With HSE06, we obtain for Ge5S4Se (space group R-3m) a volume of the conventional unit cell (hexagonal axes, 30 atoms) of 607.3 Å³.

Calculations on RbCeBe2Cl8 (space group R-3) with r²SCAN+U yield a volume of the conventional unit cell (hexagonal axes, 36 atoms) of 946.1 Å³.

With r²SCAN+rVV10, we obtain for Sn2TeS3Cl2 (space group P1) a volume of the conventional unit cell of 936.6 Å³ and a number of formula units Z of 4.

With CHGNet 0.3.0 (machine-learned potential), we obtain for monoclinic Ga2S3 (space group Cc) a volume of the conventional unit cell of 454.4 Å³, a number of formula units Z of 4 and a volume per atom of 22.72 Å³.

Calculations on ScHf3Ni12 (space group Im-3m) with r2SCAN yield a volume of the conventional unit cell of 400.3 Å³, a number of formula units Z of 2 and a volume per atom of 12.51 Å³.

With r²SCAN+rVV10, we obtain for Bi2SiSe5 (space group C2/m) a volume of the conventional unit cell (32 atoms) of 889.0 Å³ and a volume per atom of 27.78 Å³.

With PBEsol, we obtain for L10 VRh a volume of the conventional unit cell of 26.39 Å³ and a number of atoms in the cell of 2.

Calculations on VW2 (space group Fmmm) with MACE-MPA-0 (machine-learned potential) yield a volume of the conventional unit cell of 185.0 Å³ and a number of atoms in the cell of 12.

With PET-OMAD-S (machine-learned potential), we obtain for MgZr3Si4 (space group Imm2) a volume of the conventional unit cell (Z = 2) of 277.6 Å³.

Calculations on K3NiSiO5 (space group Cmc21) with r2SCAN yield a volume of the conventional unit cell of 668.4 Å³, a number of formula units Z of 4 and a volume per atom of 16.71 Å³.

Calculations on Ag3Al5 (space group Cm) with r2SCAN yield a volume of the conventional unit cell of 261.4 Å³ and a number of atoms in the cell of 16.

With PET-MAD-S 1.6 (machine-learned potential), we obtain for Mg3ZnO4 (space group Cmmm) a volume of the conventional unit cell of 150.1 Å³ and a number of formula units Z of 2.

Calculations on MoP (space group Fm-3m) with PET-OMat-S (machine-learned potential) yield a volume of the conventional unit cell (Z = 4) of 121.8 Å³ and a volume per atom of 15.22 Å³.

Calculations on CsSnSiH (space group P3m1) with HSE06 yield a volume of the conventional unit cell of 111.9 Å³ and a number of atoms in the cell of 4.

With r2SCAN, we obtain for ScPt6Cu5 (space group P2/m) a volume of the conventional unit cell (12 atoms) of 168.5 Å³.

With SCAN+rVV10, we obtain for Zr2Ti3Ir (space group R-3m) a volume of the conventional unit cell (hexagonal axes, Z = 3) of 324.3 Å³ and a volume per atom of 18.02 Å³.

Calculations on Hf3VB4 (space group Pm) with PET-OMat-S (machine-learned potential) yield a volume of the conventional unit cell of 96.22 Å³ and a number of atoms in the cell of 8.

With PBEsol, we obtain for InGa2P3 (space group I-4m2) a volume of the conventional unit cell of 261.1 Å³ and a number of atoms in the cell of 12.

With r²SCAN+rVV10, we obtain for ScVWO7 (space group R-3m) a volume of the conventional unit cell (hexagonal axes, 60 atoms) of 863.4 Å³.

With PBE, we obtain for NaB2F7 (space group P21) a volume of the conventional unit cell of 331.0 Å³ and a number of formula units Z of 2.

With r²SCAN+D4, we obtain for chalcopyrite CdSiAs2 (space group I-42d) a volume of the conventional unit cell (Z = 4) of 378.7 Å³.

Calculations on Ag2CaGe (space group Fm-3m) with PET-OMAD-S (machine-learned potential) yield a volume of the conventional unit cell of 307.3 Å³, a number of atoms in the cell of 16 and a volume per atom of 19.21 Å³.

With r2SCAN, we obtain for SrAlSiN3 (space group P21) a volume of the conventional unit cell (Z = 2) of 146.5 Å³.

Calculations on Sr4Lu3F17 (space group R-3) with HSE06 yield a volume of the conventional unit cell (hexagonal axes) of 1921 Å³ and a number of formula units Z of 6.

Calculations on Cs2BeBr4 (space group Pnma) with r²SCAN+rVV10 yield a volume of the conventional unit cell (28 atoms) of 965.7 Å³ and a volume per atom of 34.49 Å³.

Calculations on LaYO2Te (space group P4/nmm) with r²SCAN+rVV10 yield a volume of the conventional unit cell of 205.2 Å³ and a number of formula units Z of 2.

Calculations on SrTl (space group Pm-3m) with PW91 yield a volume of the conventional unit cell (Z = 1) of 68.73 Å³.

Calculations on CsAuP (space group C2/m) with r2SCAN yield a volume of the conventional unit cell of 369.0 Å³ and a number of formula units Z of 4.

Calculations on AuInS2 (space group P3m1) with PBE yield a volume of the conventional unit cell of 105.4 Å³ and a number of atoms in the cell of 4.

Calculations on V3O7 (space group Cc) with r²SCAN+rVV10 yield a volume of the conventional unit cell of 399.6 Å³, a number of atoms in the cell of 40 and a volume per atom of 9.990 Å³.

Calculations on SrPt2Zn2 (space group I4/mmm) with r2SCAN yield a volume of the conventional unit cell (10 atoms) of 197.3 Å³.

With r²SCAN+rVV10, we obtain for Cs2NaLuI6 (space group Fm-3m) a volume of the conventional unit cell of 1735 Å³ and a number of atoms in the cell of 40.